- cinnabar (HgS) [P3₂21], n-type carriers: PBEsol on HSE06 bands + spin-orbit coupling DOS effective mass including valley degeneracy at room temperature 0.54 m₀, 300 K effective density of states of the band 1.0 ×10¹⁹ per cm³, modelled thermopower at room temperature for a carrier density of 1 × 10¹⁸ cm⁻³ -410 μV K⁻¹, modeled maximum power factor at room temperature 3.8 μW/(cm K²), clamped-ion dielectric permittivity ε(∞) 7.50, total dielectric constant (electronic + ionic) 19.8